Calculations on KYbW2O8 [C2/c] with RPBE yield a spin moment at the Yb site of 0.80 Bohr magnetons.